Simulation summary

With r2SCAN+rVV10, harmonic, we obtain for HgMg2Se3 in Cc a r2SCAN first phonon gap ω_top/ω_bottom (no gap = 1) of 1.54, a zero-point energy (r2SCAN) of 30.2 meV per atom and a lattice vibrational entropy (r2SCAN, T = 298 K) of 229.8 J/(mol K). With r2SCAN, harmonic, we obtain for MoZrBN in Cmcm a r2SCAN first phonon gap ω_top/ω_bottom (no gap = 1) of 1.37, a zero-point energy (r2SCAN) of 71.2 meV per atom and a lattice vibrational entropy (r2SCAN, T = 298 K) of 65.2 J/(mol K). Calculations on CuOs5V3Ge in R3m (element: Ge) with r2SCAN, harmonic yield a r2SCAN first phonon gap ω_top/ω_bottom (no gap = 1) of 1, a zero-point energy (r2SCAN) of 33.7 meV per atom, a lattice vibrational entropy (r2SCAN, T = 298 K) of 312 J/(mol K), a Ge phonon band center from r2SCAN of 206 cm⁻¹, a ⟨F⟩_Ge (r²SCAN) of 195 N/m and a square root of the one-axis MSD of germanium atoms at 0 K calculated with the r²SCAN functional of 0.0355 Å. Calculations on Ga2Yb in P63/mmc with r2SCAN, harmonic yield a r2SCAN first phonon gap ω_top/ω_bottom (no gap = 1) of 1, a zero-point energy (r2SCAN) of 23.8 meV per atom and a lattice vibrational entropy (r2SCAN, T = 298 K) of 119.1 J/(mol K). With r2SCAN, harmonic, we obtain for In2CdSc in P4/mmm a r2SCAN first phonon gap ω_top/ω_bottom (no gap = 1) of 1.21, a zero-point energy (r2SCAN) of 22.1 meV per atom and a lattice vibrational entropy (r2SCAN, T = 298 K) of 165.6 J/(mol K). Calculations on YTa3N6 in P21/m with r2SCAN+rVV10, harmonic yield a r2SCAN first phonon gap ω_top/ω_bottom (no gap = 1) of 1, a zero-point energy (r2SCAN) of 71.7 meV per atom and a lattice vibrational entropy (r2SCAN, T = 298 K) of 194 J/(mol K). Calculations on Y2Ge3 in P-1 with r2SCAN, harmonic yield a r2SCAN first phonon gap ω_top/ω_bottom (no gap = 1) of 1, a zero-point energy (r2SCAN) of 26.6 meV per atom and a lattice vibrational entropy (r2SCAN, T = 298 K) of 181.5 J/(mol K). With r2SCAN, harmonic, we obtain for BeK2GeS4 in C2 a r2SCAN first phonon gap ω_top/ω_bottom (no gap = 1) of 1.08, a zero-point energy (r2SCAN) of 40.5 meV per atom and a lattice vibrational entropy (r2SCAN, T = 298 K) of 260.0 J/(mol K).